crystal & symmetry & theory & remark & ΔH$_f$ [eV atom⁻¹] & experimental value \\
\hline
B$_2$Ir$_2$Sn & I4/mmm & OFR2 & - & -0.11 & - \\
Co$_3$Fe$_8$MnPd$_4$ & P4mm & HSE06 & doubtful: it includes the strain energy of another functional's geometry & -0.13 & - \\
Cl$_4$In$_3$Na & R3m & r2SCAN+rVV10 & - & -1.22 & - \\
Pd$_8$SiV$_2$ & Immm & r2SCAN & - & -0.35 & - \\
Ag$_2$Bi$_2$S$_3$Se & C2 & PBEsol & - & -0.23 & - \\
Br$_3$HK & P2$_1$/c & r2SCAN+rVV10 & - & -0.86 & - \\
O$_6$S$_2$Ti & P2$_1$/c & r2SCAN+U & - & -1.91 & - \\
La3Ir7Ge2 & R-3m & r2SCAN & - & -0.73 & - \\
Au$_4$CeSi$_2$ & Cmmm & r2SCAN & - & -0.50 & - \\
CeAsP4 & P21/m & r2SCAN & - & -0.63 & - \\
O$_5$PbSr$_4$ & I4 & r2SCAN & - & -2.62 & - \\
MgPd$_{14}$Zn & P4/mmm & r2SCAN & - & -0.21 & - \\
AuPd$_3$Sb$_4$Sr$_2$ & P-4m2 & r2SCAN & - & -0.78 & - \\
AsPSnZn & I2$_1$2$_1$2$_1$ & revTPSS & doubtful: it includes the strain energy of another functional's geometry & -0.14 & - \\
Cl$_2$HRb & I4/mcm & PET-OMat-S+D3(BJ) (machine-learned potential) & - & -1.53 & - \\
KW2O5(AsO4) & P212121 & r2SCAN & - & -2.09 & - \\
In$_3$Lu$_5$ & P6$_3$/mcm & LDA & - & -0.36 & - \\
Lu$_6$Te$_{15}$Y$_4$ & R-3c & r2SCAN+D4 & - & -1.57 & - \\
BaSc$_2$Te$_4$ & Pnma & r2SCAN & - & -1.66 & - \\
BaPdSn & P2$_1$3 & HSE06 & doubtful: it includes the strain energy of another functional's geometry & -0.86 & - \\
O$_2$SrV & C2/m & r2SCAN & - & -2.54 & - \\
B$_3$Ba$_5$FO$_9$ & Pnma & r2SCAN+D4 & - & -3.17 & - \\
C$_{14}$H$_{14}$FNO$_2$ & P-1 & r2SCAN+rVV10 & - & -0.25 & - \\
LaSb & P4/mmm & r2SCAN & - & -1.22 & LaSb (NaCl type, Fm-3m): formation enthalpy -70.8 kcal/mol \\
BrCl$_2$I & P-1 & r2SCAN+rVV10 & - & -0.25 & - \\
BaMn$_2$O$_{11}$Ru$_4$ & C2/c & r2SCAN+U & - & -1.70 & - \\
In$_2$PSb & I-42d & r2SCAN+rVV10 & - & -0.25 & - \\
ErCo12B6 & R-3m & r2SCAN & - & -0.25 & - \\
AgCuGaInTe$_4$ & I-4 & r2SCAN & - & -0.35 & - \\
O$_8$Pt$_3$Zn$_2$ & C2/m & r2SCAN & - & -0.91 & - \\
CoRhTiTl & F-43m & WC & doubtful: it includes the strain energy of another functional's geometry & -0.20 & - \\
Tl5I2Br3 & C2/m & r2SCAN+rVV10 & - & -0.82 & - \\